1. IrZnIn4 [I4/mcm]: r2SCAN meta-GGA field gradient Vzz (Zn) -10.5 ×10²¹ V/m², field gradient's asymmetry (Zn) 0.00, quadrupole coupling size (Zn) 31.0 MHz, highest NQR line (Zn) 9.29 MHz, field gradient Vzz (In) 10.8 ×10²¹ V/m², field gradient's asymmetry (In) 0.57
2. Sm2Zr2O7 [Fd-3m]: r2SCAN meta-GGA field gradient Vzz (Zr) 14.8 ×10²¹ V/m², field gradient's asymmetry (Zr) 0.00, quadrupole coupling size (Zr) 63.0 MHz, highest NQR line (Zr) 18.9 MHz
3. LiSr2PaS5 [Cmc21]: r2SCAN+rVV10 field gradient Vzz (Li) 0.162 ×10²¹ V/m², field gradient's asymmetry (Li) 0.78, quadrupole coupling size (Li) 0.157 MHz, highest NQR line (Li) 0.086 MHz, field gradient Vzz (Pa) 27.4 ×10²¹ V/m², field gradient's asymmetry (Pa) 0.49
4. Sr6AsP2N [P21/c]: r2SCAN+rVV10 field gradient Vzz (As) 7.32 ×10²¹ V/m², field gradient's asymmetry (As) 0.54, quadrupole coupling size (As) 55.1 MHz, highest NQR line (As) 28.8 MHz, field gradient Vzz (P) -1.85 ×10²¹ V/m², field gradient's asymmetry (P) 0.50
5. Hf6FeZn5 [Immm]: r2SCAN meta-GGA field gradient Vzz (Fe) -0.68 ×10²¹ V/m², field gradient's asymmetry (Fe) 0.37
6. RbCaBi [P4/nmm]: r2SCAN+rVV10 field gradient Vzz (Rb) -0.23 ×10²¹ V/m², field gradient's asymmetry (Rb) 0.00, quadrupole coupling size (Rb) 0.757 MHz, highest NQR line (Rb) 0.379 MHz, field gradient Vzz (Ca) 1.40 ×10²¹ V/m², field gradient's asymmetry (Ca) 0.00
7. ZnAlF5·2H2O [Imma]: r2SCAN meta-GGA field gradient Vzz (H) 3.71 ×10²¹ V/m², field gradient's asymmetry (H) 0.15, quadrupole coupling size (H) 0.256 MHz, highest NQR line (H) 0.202 MHz
8. MnPd3Pt4 [C2/m]: r2SCAN meta-GGA field gradient Vzz (Mn) 2.95 ×10²¹ V/m², field gradient's asymmetry (Mn) 0.97, quadrupole coupling size (Mn) 23.5 MHz, highest NQR line (Mn) 6.25 MHz